Task: estimate the PET-OMat-S (machine-learned potential) result for CrCoCu$_{2}$O$_{4}$ in C2/m.
Answer: cell volume (16 atoms) 172.4 Å³

Task: estimate the GGA-PBEsol result for ScGe$_{3}$ in Cmcm.
Answer: cell volume V (16 atoms) 287.2 Å³

Task: estimate the r2SCAN+rVV10 result for Cs2PbAs2S6 in P-3m1.
Answer: unit-cell volume 323.7 Å³, number of formula units Z 1 and volume per atom 29.43 Å³

Q: What does HSEsol give for LiP$_{3}$H$_{2}$ in P6$_{1}$22?
A: The unit cell volume (Z = 6) is 609.1 Å³.